Within LDA, chalcopyrite silver aluminum selenide is found to have a conventional cell volume of 375.8 Å³ and a number of formula units Z of 4.

Within r2SCAN+U, brannerite Ti2CeO6 is found to have a conventional cell volume of 224.6 Å³, a number of formula units Z of 2 and a volume per atom of 12.48 Å³.

Within HSEsol, NbS4 [C2/m] is found to have a conventional cell volume of 477.6 Å³ and a number of atoms in the cell of 20.

Sn3AgSr3 [C2/m] was studied in r²SCAN, where its conventional cell volume (Z = 4) equals 887.0 Å³ and its volume per atom equals 31.68 Å³.

aluminum sulfide (Al2S3) [Cc] was studied in BEEF-vdW, where its conventional cell volume (Z = 4) equals 449.4 Å³ and its volume per atom equals 22.47 Å³.

Within r²SCAN, IrW [P4/mmm] is found to have a conventional cell volume of 29.77 Å³ and a number of atoms in the cell of 2.

B2 TlLi was studied in r²SCAN, where its conventional cell volume equals 40.92 Å³ and its number of formula units Z equals 1.

Within r²SCAN, PbSi4O9 [C2] is found to have a conventional cell volume of 311.5 Å³ and a number of atoms in the cell of 28.